{"formula": "HgIn2PbI3Cl", "sg": "P1, No. 1", "case": "Cm site ordering, fraction of unlike pairs = 37%", "xc": "DFT-PBEsol", "E_rel (reference: Cm ordering, 42% unlike pairs) [meV atom⁻¹]": 11.09}